First-principles data

La3Mg4In4 [Immm] / DFT-r2SCAN / width of the hyperbolic frequency range: 0.00 eV / mean imaginary part of the interband dielectric function from 800 to 2500 nm: 28
RbCrSnTe3 [P21/m] / r2SCAN with spin–orbit coupling / magneto-crystalline anisotropy energy density K_MCA: 0.20 MJ/m³ / MAE: 0.25 meV per magnetic atom / spin-only magnetisation: 0.17 T
Ga3TeSe2 [Cm] / r2SCAN+D3(BJ) / reciprocal of the direction-averaged inverse hole effective mass: 0.315 mₑ
ordered Bi2Te0.5S2.5 [C2/m] / r2SCAN+rVV10 / energy separation between the two highest valence bands: 0.08 eV
GaPTeS3 [P1] / r2SCAN+rVV10 / second-order elastic constant C44: 28.2 GPa / second-order elastic constant C55: 31.3 GPa / second-order elastic constant C66: 16.3 GPa / second-order elastic constant C14: 2.6 GPa / second-order elastic constant C15: -2.8 GPa / second-order elastic constant C16: -0.6 GPa
Sc4ZrRh [C2/m] / DFT-r2SCAN / Sc 3d PDOS per atom integrated over occupied states: 1.8 / EF-referenced center of mass of the occupied Sc 3d partial DOS: -1.32 eV / Zr 4d PDOS per atom integrated over occupied states: 3.3 / EF-referenced center of mass of the occupied Zr 4d partial DOS: -0.97 eV / Rh 4d PDOS per atom integrated over occupied states: 8.4 / EF-referenced center of mass of the occupied Rh 4d partial DOS: -2.92 eV
Sc2CO [R-3m] / DFT-r2SCAN / imaginary part of the dielectric constant due to interband transitions at 3 eV: 6.5 / imaginary part of the dielectric constant due to interband transitions at 5 eV: 7.2
Sc6AuZn5 [Cmmm] / DFT-r2SCAN / imaginary part of the dielectric constant due to interband transitions at 0.5 eV: 50 / imaginary part of the dielectric constant due to interband transitions at 0.75 eV: 22 / imaginary part of the dielectric constant due to interband transitions at 1 eV: 11 / imaginary part of the dielectric constant due to interband transitions at 1.25 eV: 15 / imaginary part of the dielectric constant due to interband transitions at 1.5 eV: 20 / imaginary part of the dielectric constant due to interband transitions at 2 eV: 15
SrCaLaCu2ZnSi3 [C2/m] / DFT-r2SCAN / magnetization M: 0.00 μB/atom
CuMnZrS4 [Imma] / DFT-r2SCAN / average self-force constant of Cu: 72 N/m / average self-force constant of Mn: 104 N/m / average self-force constant of Zr: 134 N/m / average self-force constant of S: 119 N/m
CaNi2Si2(105) [I4/mmm], spin polarization neglected / DFT-r2SCAN / WF: 3.58 eV
Zr2TaMo [P4mm] / DFT-r2SCAN / real part of the dielectric function at 633 nm: 0.65 / imaginary part of the relative permittivity at 633 nm: 22
Na6CuF12 [R-3] / r2SCAN shifted to the HSE06 gap / photon energy at which the direct absorption coefficient reaches 1 μm⁻¹: 3.29 eV / calculated absorption onset relative to the band gap: 0.60 eV / photon energy at which the direct absorption coefficient reaches 10 μm⁻¹: 4.21 eV / direct contribution to the absorption coefficient at 589 nm: 0.00 per μm / ideal solar cell efficiency for a 0.5 μm thick absorber with direct absorption only: 1.7 %
indium sulfide [Imm2] / r2SCAN+rVV10 and r2SCAN / second-order elastic constant C11: 77.9 GPa / second-order elastic constant C12: 7.9 GPa / second-order elastic constant C13: 21.0 GPa / second-order elastic constant C22: 52.6 GPa / second-order elastic constant C23: 25.3 GPa / second-order elastic constant C33: 33.5 GPa
Cu2HgSiSe2S2 [Fmm2], point defect V(Se), under the most favorable growth conditions for the defect / r2SCAN with HSE06 band edges / defect formation energy at the valence band maximum (q = +2): 1.00 eV / defect formation energy at the valence band maximum (q = +1): 2.01 eV / defect formation energy at the valence band maximum (q = 0): 1.12 eV / defect formation energy at the valence band maximum (q = -1): 2.47 eV / defect formation energy at the valence band maximum (q = -2): 4.25 eV
Pb2SnSe3 [Immm] / r2SCAN+rVV10 / Se 4p PDOS per atom integrated over occupied states: 4.6 / occupied Se 4p band centre relative to the VBM: -3.09 eV
V2MoSe4S2 [P3m1] / r2SCAN+rVV10 / effective density of states at the valence band edge at 300 K: 2.1e+19 per cm³ / E(VB) − E(VB−1) in the spin channel of the valence-band maximum: 0.20 eV / absolute VBM↑–VBM↓ separation: 0.05 eV
ScSeS [P-1] / r2SCAN-L (remark: doubtful) / reciprocal of the direction-averaged inverse hole effective mass: 0.423 mₑ
Zr2Pd3PtSi4 [C222] / MACE-MPA-0 (machine-learned potential) / heat of formation: -0.84 eV atom⁻¹
TaVP [P-62m] / DFT-r2SCAN / size of the V NMR quadrupolar coupling CQ: 1.51 MHz / highest V NQR frequency: 0.317 MHz
Ca3Pd7As4 [C2/m] / DFT-r2SCAN / PDOS(EF) of calcium 3d orbitals per eV per atom of Ca: 0.24 / PDOS(EF) of palladium 4d orbitals per eV per atom of Pd: 0.37 / PDOS(EF) of arsenic 4s orbitals per eV per atom of As: 0.042 / PDOS(EF) of arsenic 4p orbitals per eV per atom of As: 0.57
Cs2PtH4 [I4/mmm] / HSE06+BSE / optical gap (lowest bright exciton): 2.371 eV
Ga2V2O7 [C2/c], T/K = 600 / r2SCAN+U / cutoff frequency for 50% of the phonon heat transport: 68 cm^-1 / cutoff frequency for 90% of the phonon heat transport: 381 cm^-1
Cs3PtO4 [I4/mmm] / DFT-r2SCAN / cell volume per atom: 23.0 Å³ per atom